Computed values

chalcopyrite ZnGeAs2 (I-42d), at 0.5 GPa; DFT-PBEsol; Hill shear modulus 40.22 GPa; polycrystalline Young's modulus (Hill) 101.4 GPa; C11 107.2 GPa; C12 52.54 GPa; C13 52.64 GPa
CrC₄ (P4/mnc); PET-OMat-S (machine-learned potential); Hill shear modulus 42.05 GPa; polycrystalline Young's modulus (Hill) 113.3 GPa; Γ-point frequency of the computational cell's topmost phonon branch 1444 cm^-1; ν (Hill average) 0.347; polycrystalline longitudinal sound velocity 7.074 km/s; polycrystalline shear wave velocity 3.421 km/s
Cd₃Hg₃S₄Te₂ (P3m1); Stillinger-Weber (force field); Hill shear modulus 23.79 GPa; polycrystalline Young's modulus (Hill) 62.20 GPa; C11 82.35 GPa; C12 36.16 GPa; C13 37.74 GPa; C33 98.45 GPa
PdAuAg (I4mm); SevenNet-l3i5 (machine-learned potential); Hill shear modulus 32.65 GPa; polycrystalline Young's modulus (Hill) 90.30 GPa; C11 180.6 GPa; C12 87.37 GPa; C13 119.3 GPa; C33 144.5 GPa
BaBiPO₆ (P312); DFT-r2SCAN; Hill shear modulus 42.59 GPa; polycrystalline Young's modulus (Hill) 112.4 GPa; C11 215.9 GPa; C12 114.2 GPa; C13 52.22 GPa
C₃₂H₂₆N₂O₄ (P-1); r2SCAN+D3(BJ) (remark: doubtful: the cell isn't fully relaxed); Hill shear modulus 4.91 GPa; polycrystalline Young's modulus (Hill) 13.21 GPa; ν (Hill average) 0.346
VRe₂ (Fd-3m); DFT-r2SCAN (remark: doubtful); Hill shear modulus 104.1 GPa; polycrystalline Young's modulus (Hill) 275.9 GPa; C11 359.6 GPa; C12 214.3 GPa; C44 132.5 GPa; ν (Hill average) 0.325
CdZn₃Se₃Te (Cm); MACE-MPA-0 (machine-learned potential); Hill shear modulus 18.19 GPa; polycrystalline Young's modulus (Hill) 48.28 GPa; ν (Hill average) 0.327; polycrystalline longitudinal sound velocity 3.683 km/s; polycrystalline shear wave velocity 1.868 km/s; Debye temperature (elastic) 208.3 K